When BaPb2Bi2 [R-3m] is calculated with G0W0 from r2SCAN, the inelastic mean free path of electrons at 5 eV by G0W0 is 1.5 nm, the lifetime of holes at 2 eV by G0W0 is 18.5 fs and the inelastic mean free path of holes at 2 eV by G0W0 is 7.4 nm.